First-principles data

crystal & space group & theory & volume of the unit cell (Z = 4) [Å³] \\
\hline
Cd$_2$SbI & I$\bar{4}$2d, #122 & PET-MAD-S 1.6 (machine-learned potential) & 606.6 \\